DFT results

We ran Meep, on r²SCAN on Pd4AuCd in C2/m and found that its ER of the wire-grid polarizer (WGP) at 248 nm is 18.3 dB and its TM transmittance of the wire-grid polarizer at 248 nm is 42 %.
We ran Meep, on r²SCAN on YPb2 in I41/amd and found that its ER of the wire-grid polarizer (WGP) at 248 nm is 24.6 dB and its TM transmittance of the wire-grid polarizer at 248 nm is 50 %.